First-principles data

formula & symmetry & method & remark & electronic thermal conductivity κ$_{e}$ at 300 K estimated using the Wiedemann-Franz law [W m⁻¹ K⁻¹] & K/μ & longitudinal elastic wave velocity (v$_{l}$) [km/s] & v$_{t}$ [km/s] & mean acoustic wave velocity [km/s] & θ$_{D}$ [K] & minimum lattice thermal conductivity κ$_{min}$ [W m⁻¹ K⁻¹] \\
\hline
IrSc$_{2}$Zn & Fm$\bar{3}$m & DFT-r2SCAN & metallic, and in good metals electrons carry most of the heat & 42 & 2.54 & 4.84 & 2.46 & 2.75 & 317 & 0.81 \\
SSc$_{2}$Si & Cmcm & DFT-r2SCAN & metallic, and in good metals electrons carry most of the heat & 19 & 1.47 & 7.56 & 4.51 & 4.99 & 568 & 1.3 \\